ordered AlSb0.75As0.25 (P-43m, no. 215), electron carriers by PBEsol on HSE06 bands + SOC => highest phonon energy 43 meV
Pd25Ge9 (P-3) by r2SCAN => states at the Fermi level per eV per atom of its element (Pd 4d) 0.29, states at the Fermi level per eV per atom of its element (Ge 4s) 0.071, states at the Fermi level per eV per atom of its element (Ge 4p) 0.40